Simulation summary

[DFT-LDA] CsCl-type PdAl: volume of the unit cell (Z = 1) = 27.62 Å³
[GGA-PBEsol] NiMgTi2O6 [R3, #146]: cell volume (hexagonal axes) = 299.9 Å³, number of formula units Z = 3
[r2SCAN+rVV10] AsSe2 [C2]: unit cell volume (24 atoms) = 636.7 Å³
[GGA-PBEsol] CoWMo2Si8 [Immm]: unit cell volume = 311.1 Å³, number of formula units Z = 2